DFT results

According to r2SCAN, α-FeSi2 on InAs(110) has an interfacial energy of 1.75 J m-2.

According to r2SCAN, the LaSe/GaN(0001) interface has an interfacial energy of 1.04 J m-2.

At the r2SCAN level, the NbGe2/Ge(100) interface shows an interfacial energy of 1.09 J m-2.

At the r2SCAN level, the Ni3Si/Si(100) interface, with interfacial Be shows an interfacial energy of 0.66 J m-2.

According to r2SCAN, the NbGe2/GaN(10-10) interface has an interfacial energy of 1.79 J m-2.

According to r2SCAN, the NiAl/ZnO(10-10) interface has an interfacial energy of -0.34 J m-2.

At the r2SCAN level, the HfW2/4H-SiC(000-1) interface shows an interfacial energy of 0.62 J m-2.

According to r2SCAN, the Sb/BP(110) interface has an interfacial energy of 1.56 J m-2.